Computed values

formula, symmetry, case, theory, surface energy [J/m²]
Heusler Fe2TiSi, -, "(110) surface plane, non-spin-polarized", r2SCAN meta-GGA, 3.0
Cs6PdI4, R-3c, (10-11) surface plane, r2SCAN+rVV10, 0.2